Simulation summary

Task: estimate the r2SCAN result for Hf2NiGe2 (hafnium nickel germanide) [C2/m, #12].
Answer: cell volume V (20 atoms) 326.7 Å³

Q: What does r2SCAN give for B2O6PuRb2 [R-3m, #166]?
A: The cell volume V (hexagonal axes, Z = 3) is 494.0 Å³.

Task: estimate the r2SCAN+rVV10 result for Mn2HfTe4 (manganese hafnium telluride) [P2/m, #10].
Answer: unit cell volume (7 atoms) 188.6 Å³ and volume per atom 26.94 Å³

Task: estimate the PBEsol result for Ta4FeP (tantalum iron phosphide) [P4/mcc, #124].
Answer: unit cell volume 184.1 Å³, number of atoms in the cell 12 and volume per atom 15.34 Å³

Task: estimate the r2SCAN result for intermetallic Ti7Mn2 [C2/m, #12].
Answer: cell volume (18 atoms) 277.2 Å³

Task: estimate the PET-OMat-S (machine-learned potential) result for GeSiW [P4/nmm, #129].
Answer: volume of the conventional unit cell 87.40 Å³ and number of formula units Z 2

Task: estimate the PBEsol result for ordered PdSi1.5Ge0.5 [Pn-3m, #224].
Answer: cell volume (12 atoms) 196.5 Å³

Q: What does PBEsol give for In6Sn5 [I4/mmm]?
A: The volume of the unit cell (22 atoms) is 570.2 Å³.